{"formula": "Ga3Sr6Zn", "sg": "P21/m", "xc": "r²SCAN", "cell volume per atom [Å³ per atom]": 35.9}
{"formula": "AlAsB2N2", "sg": "P3m1", "xc": "BLYP", "cell volume per atom [Å³ per atom]": 10.6}
{"formula": "Ca2GeNb2Sn", "sg": "Cmcm", "case": "+1% strain applied along the [010] axis", "xc": "PBEsol", "cell volume per atom [Å³ per atom]": 22.9}
{"formula": "1T-hafnium(IV) telluride", "sg": "P-3m1", "xc": "rev-vdW-DF2", "cell volume per atom [Å³ per atom]": 29.9}
{"formula": "AlAsGaSb", "sg": "P3m1", "case": "at p = 2 GPa", "xc": "MS2", "cell volume per atom [Å³ per atom]": 25.0}
{"formula": "Pd7SnBi2As2", "sg": "I4/mmm", "xc": "r²SCAN", "cell volume per atom [Å³ per atom]": 19.9}
{"formula": "Al5CoTaTi3", "sg": "P4mm", "xc": "PET-OMat-S (machine-learned potential)", "cell volume per atom [Å³ per atom]": 15.4}
{"formula": "CaTi8Sn15O32", "sg": "Cm", "xc": "r²SCANh", "cell volume per atom [Å³ per atom]": 15.2}
{"formula": "Ba8GeP2Pb", "sg": "P4/mmm", "case": "2/2 SL", "xc": "HSEsol", "cell volume per atom [Å³ per atom]": 40.4}
{"formula": "K2TlInI4", "sg": "P2/m", "xc": "r²SCAN", "cell volume per atom [Å³ per atom]": 44.2}
{"formula": "CoNi4", "sg": "I4/m", "xc": "r²SCAN", "cell volume per atom [Å³ per atom]": 10.5}
{"formula": "N6Sr", "sg": "Fddd", "xc": "HSE06", "cell volume per atom [Å³ per atom]": 15.2}
{"formula": "Au3PSe4", "sg": "I-42m", "xc": "HSE06", "cell volume per atom [Å³ per atom]": 24.5}
{"formula": "CuMn2O6", "sg": "P-31m", "xc": "r²SCAN+U", "cell volume per atom [Å³ per atom]": 9.4}
{"formula": "CdMgO2", "sg": "R3m", "case": "at p = 2 GPa", "xc": "PBEsol", "cell volume per atom [Å³ per atom]": 13.7}
{"formula": "CaGe2Mg", "sg": "I4/mmm", "xc": "r²SCAN", "cell volume per atom [Å³ per atom]": 21.0}
{"formula": "tetraboron carbide", "sg": "Cm", "xc": "r²SCAN+rVV10", "cell volume per atom [Å³ per atom]": 7.2}
{"formula": "GdIr2Ti2", "sg": "I4/mmm", "xc": "PBEsol", "cell volume per atom [Å³ per atom]": 18.9}
{"formula": "GaGeHf4", "sg": "I422", "xc": "PBEsol", "cell volume per atom [Å³ per atom]": 19.0}
{"formula": "NbSb2Ta", "sg": "C2/m", "xc": "r²SCAN+rVV10", "cell volume per atom [Å³ per atom]": 21.4}
{"formula": "Hf2CSn", "sg": "R-3m", "xc": "r²SCAN+SOC", "cell volume per atom [Å³ per atom]": 17.5}
{"formula": "Fe2S4Zn", "sg": "Ama2", "xc": "HSE06", "cell volume per atom [Å³ per atom]": 21.5}
{"formula": "LaI3", "sg": "Cmcm", "xc": "r²SCAN+rVV10", "cell volume per atom [Å³ per atom]": 39.0}
{"formula": "Ge4Mg4SSe4Te3", "sg": "P1", "xc": "PBEsol", "cell volume per atom [Å³ per atom]": 22.9}
{"formula": "D03 Ta3W", "sg": "Fm-3m", "xc": "PBEsol", "cell volume per atom [Å³ per atom]": 17.0}
{"formula": "Bi2FeO6Pd", "sg": "P1", "xc": "r²SCAN+U+rVV10", "cell volume per atom [Å³ per atom]": 12.7}
{"formula": "barium iron tantalate", "sg": "Fm-3m", "case": "P4/mmm atomic arrangement with 100% mixed pairs", "xc": "PBEsol", "remark": "not the ground state", "cell volume per atom [Å³ per atom]": 13.3}
{"formula": "CuIr3Y2", "sg": "P4332", "xc": "r²SCAN", "cell volume per atom [Å³ per atom]": 17.4}
{"formula": "CaAg2Au4", "sg": "I4/mmm", "xc": "r²SCAN", "cell volume per atom [Å³ per atom]": 19.6}
{"formula": "PdTa2O6", "sg": "Cmmm", "xc": "SevenNet-0 (machine-learned potential)", "cell volume per atom [Å³ per atom]": 12.4}
{"formula": "AuMoNb2", "sg": "P4/mmm", "xc": "HSE06", "cell volume per atom [Å³ per atom]": 17.1}
{"formula": "Cs2H6KY", "sg": "Fm-3m", "xc": "r²SCAN", "cell volume per atom [Å³ per atom]": 22.4}